DFT results

LaMnSbO (P4/nmm); HSE06; electronic permittivity 8.58; refractive index 2.93; birefringence 0.347; reflectance below the gap 0.241; electronic polarisability 14.8 Å³ per formula unit
sulvanite-type Cu3TaTe4; HSE06; electronic permittivity 7.98; refractive index 2.82; birefringence 0.000; reflectance below the gap 0.228; electronic polarisability 34.3 Å³ per formula unit
ErAgP2Se6 (P-31c); HSE06; electronic permittivity 6.42; refractive index 2.53; birefringence 0.406; reflectance below the gap 0.188; electronic polarisability 38.7 Å³ per formula unit
AgCuF3 (P-1, triclinic); HSE06; electronic permittivity 2.79; refractive index 1.67; birefringence 0.036; reflectance below the gap 0.063; electronic polarisability 5.55 Å³ per formula unit
MgSnN2 (Pna21); r²SCAN; electronic permittivity 5.51; ionic permittivity 4.04; refractive index 2.35; birefringence 0.076; reflectance below the gap 0.162; electronic polarisability 7.99 Å³ per formula unit
defect chalcopyrite CdIn2Se4 (I-4, tetragonal); r2SCAN and r2SCAN+rVV10; electronic permittivity 6.71; ionic permittivity 3.36; refractive index 2.59; birefringence 0.011; reflectance below the gap 0.196; electronic polarisability 31.3 Å³ per formula unit
AgAlCr4S8 (F-43m); HSE06; electronic permittivity 7.55; refractive index 2.75; birefringence 0.000; reflectance below the gap 0.217; electronic polarisability 42.0 Å³ per formula unit
CaTi5O11 (Pnma, orthorhombic); r²SCAN; electronic permittivity 5.25; ionic permittivity 26.1; refractive index 2.29; birefringence 0.061; reflectance below the gap 0.154; electronic polarisability 28.2 Å³ per formula unit